Calculated properties

- RhHfY (space group Pnma): r2SCAN meta-GGA electronic DOS at the Fermi energy 0.81 per eV per atom
- rutile titania, Rh_{Ti} center: DD-RSH-CAM (remark: further charges may be stable) donor level (1+/0) above E_v 0.89 eV, donor ionization energy (1+/0) 3.18 eV, acceptor ionization energy (0/1-) 1.35 eV, acceptor level (0/1-) below E_c 2.72 eV, double acceptor level (1-/2-) above E_v 3.58 eV, double acceptor level (1-/2-) below E_c 0.49 eV
- LiGaSTe (space group Cc): mBJ (remark: doubtful) harmonic average of the effective mass of holes over crystal directions 0.992 m_0
- TiLiRb2F6 (space group Immm): r²SCAN+U effective density of states for holes at T = 300 K 6.5e+20 cm⁻³
- AlIn3N4 (space group Cm), mobile holes (h⁺): HSE06+SOC maximum power factor divided by relaxation time at 300 K 12 ×10¹⁰ W/(m K² s), maximum power factor divided by relaxation time at 600 K 35 ×10¹⁰ W/(m K² s), maximum power factor divided by relaxation time at 900 K 57 ×10¹⁰ W/(m K² s)
- Ag9Ge2O8(NO3) (space group P1): r2SCAN meta-GGA non-SOC r2SCAN band gap 0.39 eV
- Bi3AsTe3 (space group P21/m): PET-OMAD-S (machine-learned potential) formation energy per atom -0.10 eV/atom
- P63/mmc Mg(10-10) on Pnma TcP3(100): r²SCAN+rVV10 (remark: this method failed a lab check: work of separation) work of separation (WoS) 2.12 J/m^2
- SrFeTiP3O12 (space group R3c): r²SCAN+U Bader volume averaged over Sr sites 18.8 Å³, Bader volume averaged over Fe sites 7.3 Å³, Bader volume averaged over Ti sites 6.8 Å³, Bader volume averaged over P sites 2.8 Å³, Bader volume averaged over O sites 16.0 Å³
- NaZn(CO3)(OH) (space group Pc): r2SCAN meta-GGA average phonon frequency of the Na atoms 168 cm^-1, average phonon frequency of the Zn atoms 181 cm^-1, average phonon frequency of the H atoms 1689 cm^-1, average phonon frequency of the C atoms 1003 cm^-1, average phonon frequency of the O atoms 489 cm^-1
- BeCu2SiSe4 (space group I-42m), negative charge carriers (e⁻): HSE06+SOC S (900 K, doping 1e+18 cm⁻³) -613 uV/K, S (900 K, doping 1e+19 cm⁻³) -416 uV/K, S (900 K, doping 1e+20 cm⁻³) -231 uV/K, S (900 K, doping 1e+21 cm⁻³) -115 uV/K
- Ni13Gd4C4 (space group Cmmm): r2SCAN meta-GGA V/N 12.8 Å³ per atom